Calculated properties

With hybrid DFT (HSE06), we obtain for trigonal Pb3CuSbSe5 [P3m1] a magnetic moment of 0.00 μB per formula unit.
Calculations on orthorhombic Ni2VPb [Pmmn] with DFT (r2SCAN) yield a net moment per formula unit of 0.00 μB.
Calculations on trigonal Pt2PdNi3 [P3m1] with r²SCAN+rVV10 (remark: another spin order may be lower) yield a net magnetic moment of 3.56 μB per formula unit.
Calculations on VNbS4 [Cmmm] with DFT (LDA) yield a magnetic moment of 0.21 μB per formula unit.
Calculations on rhombohedral YScSbTe [R3m] with r²SCAN+rVV10 yield a net moment of 0.6 μB/formula unit.
With r²SCAN+rVV10, we obtain for Sc3Co2Pd [P4/mmm] a magnetic moment of 0.94 μB/formula unit.
Calculations on Ni3TiO5 [Cm] with r²SCAN+U yield a magnetic moment per formula unit of 0.00 μB.
Calculations on rhombohedral Y2MnIr3 [R-3m] with DFT (r2SCAN) yield a net magnetic moment of 3.09 μB/formula unit.
With DFT-PBE, we obtain for Ta2WReB6 [Amm2] a magnetic moment of 0.00 μB per formula unit.
Calculations on tetragonal Sr2Bi5O8Cl3 [P4mm] with r²SCAN+rVV10 yield a magnetic moment of 0.00 μB per formula unit.
With r²SCAN+rVV10, we obtain for CaSnSe2 [R-3m] a total spin moment of 0.00 μB/formula unit.
Calculations on tetragonal Ta3W2 [I4/mmm] with DFT-PBEsol yield a magnetic moment of 0.00 μB/formula unit.